Simulation summary

crystal, symmetry, functional, volume of the unit cell [Å³], number of atoms in the cell
trigonal SnSi4C5, P3m1, DFT-PBE, 116.1, 10